HSE06+BSE run on SiBr4 (I-43m) finished: binding energy of the lowest direct exciton = 2.389 eV, energy of the lowest bright exciton = 4.086 eV, onset of strong absorption (10 per μm) = 4.006 eV, reflectance at 589 nm = 7.232 %, refractive index at 589 nm = 1.736
DFT-r2SCAN run on PtRh3Ca2As4 (P-4m2, #115) finished: magnetisation = 0.038 T, spin polarisation at Fermi level = -7 %
DFT-r2SCAN run on Zn3Sc2N4 (P4/mmm) finished: density = 4.60 g/cm³, energy above competing phases = 261 meV/atom, cohesive energy = 4.24 eV/atom
DFT-PBEsol run on Al3Hg3Sb3SO2 (Cm, #8) finished: formation energy = -0.4 eV/atom
r²SCAN+U run on UAl2Ba3O8 (P-3m1, #164) finished: hole mass (in the ab plane) = 4.6 m_e
DFT-r2SCAN run on Sn4Cu4YLa (P4mm, #99) finished: mean Bader charge (La) = 1.50 e, mean Bader charge (Y) = 1.71 e, mean Bader charge (Cu) = -0.45 e, mean Bader charge (Sn) = -0.35 e
DFT-r2SCAN run on Nd3Sb5O12 (I-43m, #217) finished: highest polar longitudinal frequency = 694 cm-1
DFT-r2SCAN run on Ga2Y5Sb (I4/mcm, #140) finished: states at the Fermi level per eV per atom of its element (Y 4d) = 0.92, states at the Fermi level per eV per atom of its element (Ga 4s) = 0.025, states at the Fermi level per eV per atom of its element (Ga 4p) = 0.31, states at the Fermi level per eV per atom of its element (Sb 5s) = 0.012, states at the Fermi level per eV per atom of its element (Sb 5p) = 0.069
r²SCAN+rVV10 run on CsNaPb2I6 (R3) finished: formation energy = -1.1 eV/atom
r²SCAN + spin-orbit coupling run on zirconium diselenide (P63mc, #186) finished: valence spin splitting = 0.00 meV, conduction spin splitting = 0.00 meV
PBEsol+DMFT run on FeSi2 (P4/mmm), -2.4% biaxial strain in the (001) plane finished: largest lasting moment of a d shell in the paramagnet = 0.130 μB, largest instantaneous moment of a d shell = 1.546 μB, mass enhancement of the quasiparticles = 1.259
DFT-HSE06 run on ε-titanium monoxide, ε_biax = -1.5% in the (0001) plane finished: computed band gap = 0.0 eV
DFT-r2SCAN run on CmSi2 (I41/amd, #141) finished: unscreened plasma energy of free electrons = 3.97 eV, least unscreened plasma energy over polarisations = 3.59 eV, lowest plasmon = 16.04 eV, plasmonic quality −ε1/ε2 at 633 nm = 0.31, sunlight absorbed by an opaque piece = 37 %, daylight through a 10 nm film = 27 %
r²SCAN+rVV10 run on K3ICl2 (P-3m1, #164) finished: distance to the next valence band = 0.00 eV
r²SCAN+rVV10 run on MgAgLaSe3 (C2/m, #12) finished: volume = 24 Å³/atom
Boltzmann equation in r²SCAN+rVV10 run on Mn4H7 (P-43m, #215) (remark: without scattering by electrons or spins; metallic, and in good metals electrons carry most of the heat; the lattice part leaves out scattering by electrons, so may be too high) finished: ratio of the best direction's lattice thermal conductivity to the worst's at 300 K by the Boltzmann equation in r2SCAN = 1.00, lattice thermal conductivity in its worst direction at 300 K by the Boltzmann equation in r2SCAN = 35.18 W/(m K), mean lattice thermal conductivity at 300 K by the Boltzmann equation in r2SCAN = 35.18 W/(m K), mean lattice thermal conductivity in r2SCAN with dispersion forces at 300 K in grains of 20 nm = 9.64 W/(m K)
DFT-r2SCAN run on SnHg5STeSe4 (Cm, #8) finished: density of states within about 0.4 eV of the Fermi level = 0.241 states/eV per atom
DFT-r2SCAN run on Au2MnNb (P4/mmm, #123) finished: reflectance (450 nm) = 52 %, reflectance (550 nm) = 58 %, reflectance (633 nm) = 61 %, reflectance (650 nm) = 62 %
DFT-r2SCAN run on manganese selenite (Pnma, #62), (001) slab finished: surface energy = 0.3 J/m2
DFT-r2SCAN run on ZnY6Ge2S14 (P3, #143) finished: elastic constant (C11) = 116 GPa, elastic constant (C12) = 43.5 GPa, elastic constant (C13) = 54.8 GPa, elastic constant (C33) = 63.5 GPa, elastic constant (C44) = 42.1 GPa, elastic constant (C14) = 4.0 GPa
r²SCAN+rVV10 run on La5Sb4S (I4/m, #87), (310) slab finished: surface energy = 0.7 J/m2
DFT-HSE06 run on SnCuLa (P63mc, #186), with the lattice vectors of LaAuSn finished: lowest optical phonon at the zone centre (negative if imaginary) = 62.91 cm⁻¹
r²SCAN and HSE06 run on La3AlVS7 (P63) finished: highest polar longitudinal frequency = 490 cm-1
DFT-r2SCAN run on Be2Li2RbH7 (Pnma, #62) finished: mean Bader basin volume (Rb) = 27.4 Å³, mean Bader basin volume (Li) = 3.7 Å³, mean Bader basin volume (Be) = 2.2 Å³, mean Bader basin volume (H) = 13.6 Å³